- CaIn2 (0001) (P63/mmc), outermost layer In, subsurface In and, on the other side, outermost layer Ca, subsurface In: DFT-r2SCAN averaged surface energy E_surf 0.80 J/m², mean tensile surface stress τ (in-plane average) 0.1 N/m
- CuV6O15 (P-1), (011) surface, ending in 2 O over Cu: DFT-r2SCAN averaged surface energy E_surf 0.30 J/m², mean tensile surface stress τ (in-plane average) 1.2 N/m
- La4CoSnBi (001) (Cmcm), outermost layer 2 La, subsurface La2CoSnBi and, on the other side, outermost layer La2CoSnBi, subsurface 2 La: DFT-r2SCAN averaged surface energy E_surf 0.83 J/m², mean tensile surface stress τ (in-plane average) 0.7 N/m
- Sc3IrO (Cmcm), (001) surface, ending in ScIr over Sc and, on the other side, ending in Sc over O: DFT-r2SCAN averaged surface energy E_surf 1.66 J/m², mean tensile surface stress τ (in-plane average) 1.2 N/m
- Gd2CuO4 (111) (Cmce), outermost layer O, subsurface 2 Cu and, on the other side, outermost layer 2 O, subsurface 2 Gd: DFT-r2SCAN averaged surface energy E_surf 1.19 J/m², mean tensile surface stress τ (in-plane average) 2.1 N/m
- BaSrCaMgSi2O8 (P3m1), (10-11) surface, ending in half a plane of Mg over SrO2 and, on the other side, ending in half a plane of Mg over CaO2: DFT-r2SCAN averaged surface energy E_surf 1.26 J/m², mean tensile surface stress τ (in-plane average) 0.2 N/m
- La21Mn8Sn7C12 (100) (Fm-3m), outermost layer half a layer of C, subsurface 4 La and, on the other side, outermost layer half a layer of C, subsurface La5Sn5: DFT-r2SCAN averaged surface energy E_surf 0.92 J/m², mean tensile surface stress τ (in-plane average) 0.6 N/m
- D023 ZrAl3 (I4/mmm), (001) surface, ending in 2 Al over Al and, on the other side, ending in Al over Zr: DFT-r2SCAN averaged surface energy E_surf 1.70 J/m², mean tensile surface stress τ (in-plane average) -0.1 N/m
- Mg2B25 (100) (P-4n2), outermost layer half a layer of B, subsurface 2 B and B and, on the other side, outermost layer half a layer of B, subsurface Mg2B: DFT-r2SCAN averaged surface energy E_surf 2.69 J/m², mean tensile surface stress τ (in-plane average) 2.9 N/m
- Ca3CuIrO6 (C2/c), (110) surface, ending in O over Ca and, on the other side, ending in CaO over O: DFT-r2SCAN averaged surface energy E_surf 1.20 J/m², mean tensile surface stress τ (in-plane average) 0.2 N/m
- HgSnS (100) (P21/m), outermost layer half a layer of Hg, subsurface Hg and, on the other side, outermost layer half a layer of Hg, subsurface Sn: r2SCAN+rVV10 averaged surface energy E_surf 0.31 J/m², mean tensile surface stress τ (in-plane average) 0.4 N/m
- Y2CuGe6 (Amm2), (100) surface, ending in CuGe4 over Y2Ge2 and, on the other side, ending in Y2Ge2 over CuGe4: DFT-r2SCAN averaged surface energy E_surf 1.15 J/m², mean tensile surface stress τ (in-plane average) 0.8 N/m
- Fe11Si (010) (Cmmm), outermost layer Fe3Si, subsurface 4 Fe and, on the other side, outermost layer 4 Fe, subsurface 4 Fe: DFT-r2SCAN averaged surface energy E_surf 2.37 J/m², mean tensile surface stress τ (in-plane average) 1.6 N/m
- Sr3Cr2O8 (10-11) (R-3m), outermost layer Sr, subsurface O and, on the other side, outermost layer Sr, subsurface Sr and O: DFT-r2SCAN averaged surface energy E_surf 0.70 J/m², mean tensile surface stress τ (in-plane average) 0.1 N/m
- antifluorite Rh2P (100), outermost layer P, subsurface 2 Rh and, on the other side, outermost layer 2 Rh, subsurface P: DFT-r2SCAN averaged surface energy E_surf 2.14 J/m², mean tensile surface stress τ (in-plane average) 2.4 N/m
- Ca4Mg3Ag (001) (P4/mmm), outermost layer Mg, subsurface Ca, Mg, Ca and Mg and, on the other side, outermost layer Ca, subsurface Ag: DFT-r2SCAN averaged surface energy E_surf 0.69 J/m², mean tensile surface stress τ (in-plane average) 0.8 N/m